Calculated properties

Ba2P7Cl in P2_1/m, monoclinic | r²SCAN+rVV10 | mean phonon frequency ⟨ω⟩ for Ba atoms 78 cm^-1 | mean phonon frequency ⟨ω⟩ for P atoms 284 cm^-1 | mean phonon frequency ⟨ω⟩ for Cl atoms 113 cm^-1
NiB12H12 in C2/c | r²SCAN+rVV10 | E_above_hull 0.0 meV per atom | energy of cohesion 4.48 eV atom⁻¹ | mass density 1.44 g/cm^3
MnSO4 in Pnma | r²SCAN+U and HSE06 | static relative permittivity 9.6
MgBa2AsP in Cmc2_1, orthorhombic | r2SCAN | mass density 4.24 g/cm^3 | energy relative to competing phases 0 meV per atom | energy of cohesion 3.65 eV atom⁻¹
Al2Pd8Zr in Immm, orthorhombic | r2SCAN | modulus of the aluminum nuclear quadrupole coupling e²Qq/h 3.85 MHz | highest Al NQR frequency 1.07 MHz
Ta2VO15As3 in P2/c, monoclinic | r²SCAN+D4 | mass density 5.85 g/cm^3 | energy relative to competing phases 7 meV per atom
SrZrxSn1−xO3 (x = 0.125) in I4/mcm, tetragonal, disordered solid solution | HSE06 (remark: The cell didn't keep the structure that is given, since the atoms of one kind of site moved 0.38 Å together and its atoms lie 0.29 Å (rms) from their sites, so its values are those of a distorted form) | calculated E_g (with SOC) 3.91 eV | calculated direct gap E_g^dir 4.09 eV
Ru5AgCo4 in P4/mmm, tetragonal, +1% uniaxial strain parallel to [100] | HSE06 | calculated bandgap energy 0.00 eV